NaHS in C2 was studied in r2SCAN (remark: doubtful), where its unit cell volume equals 263.5 Å³, its number of atoms in the cell equals 12 and its volume per atom equals 21.96 Å³.
Within r2SCAN, monoclinic Ta(BF4)F4 in C2/m, no. 12 is found to have a unit cell volume (Z = 4) of 631.6 Å³ and a volume per atom of 15.79 Å³.
trigonal BGa2Sb3As6 in P3m1, no. 156 was studied in rev-vdW-DF2, where its unit-cell volume equals 314.0 Å³ and its number of formula units Z equals 1.
rhombohedral phosphorus in R-3m, no. 166 was studied in rev-vdW-DF2, where its unit cell volume (hexagonal axes) equals 589.4 Å³ and its number of atoms in the cell equals 24.
monoclinic La6NiIr2 in P21/c, no. 14 was studied in r2SCAN, where its conventional cell volume (Z = 2) equals 545.6 Å³.
tetragonal MgHfZrIn in P4/nmm, no. 129 was studied in r2SCAN, where its unit-cell volume (8 atoms) equals 176.0 Å³ and its volume per atom equals 22.00 Å³.
monoclinic PdCu3Au in Cm, no. 8 was studied in PBEsol, where its cell volume (Z = 2) equals 132.2 Å³ and its volume per atom equals 13.22 Å³.
SrIrSi3 in I4mm was studied in r2SCAN, where its volume of the conventional unit cell equals 182.2 Å³ and its number of atoms in the cell equals 10.
inverse spinel magnesium gallate in Imma, no. 74 was studied in r2SCAN, where its unit cell volume equals 282.6 Å³ and its number of atoms in the cell equals 28.
cubic Ru7Rh in Fm-3m, no. 225 was studied in r2SCAN, where its unit-cell volume equals 433.9 Å³ and its number of atoms in the cell equals 32.
La4Ni3O10 in Cmce was studied in BEEF-vdW, where its volume of the conventional unit cell (Z = 4) equals 854.1 Å³.
tetragonal Ga2STe2 in I41md, no. 109 was studied in MACE-MPA-0 (machine-learned potential), where its conventional cell volume equals 700.4 Å³, its number of atoms in the cell equals 20 and its volume per atom equals 35.02 Å³.